Calculated properties

- HfRu2B2 (I4/mmm): BEEF-vdW lowest ω_opt(Γ) (< 0 if imaginary) 118.3 cm⁻¹
- Na2LiUS4 (P2/m): r2SCAN shifted to the HSE06 gap calculated blueshift of the absorption onset from the bandgap 0.45 eV, direct absorption onset at α = 10 μm⁻¹ 3.34 eV, α at 589 nm (direct transitions only) 0.00 per μm, ideal solar cell efficiency for a 0.5 μm thick absorber with direct absorption only 6.5 %